Q: What does DFT-r2SCAN give for Co8Mg3Sc (space group #156)?
A: The electrons per atom (filled shells, Sc 3d) is 2.1, the band centre from the Fermi level (filled shells, Sc 3d) is -2.17 eV, the electrons per atom (filled shells, Co 3d) is 7.8 and the band centre from the Fermi level (filled shells, Co 3d) is -2.68 eV.

Q: What does DFT-r2SCAN give for WP (space group #109)?
A: The lattice constant a is 3.220 Å, the lattice constant c is 11.17 Å, the density is 12.32 g/cm³ and the mean distance to the nearest neighbour is 2.456 Å.
As measured, WP (Pnma) has a density of 12.365 g/cm³ (X-ray).

Q: What does DFT-r2SCAN give for the 119Sn Mössbauer spectrum of ErNiSn (space group Pnma)?
A: The isomer shift against CaSnO3 or SnO2 (Sn) is 1.63 mm/s, the quadrupole splitting (Sn) is -0.88 mm/s, the field gradient Vzz (Sn) is 10.6 ×10²¹ V/m² and the field gradient's asymmetry (Sn) is 0.08.

Q: What does OFR2 give for Sn4AuCo2 (space group #166)?
A: The density of states within about 0.2 eV of the Fermi level is 0.516 states/eV per atom.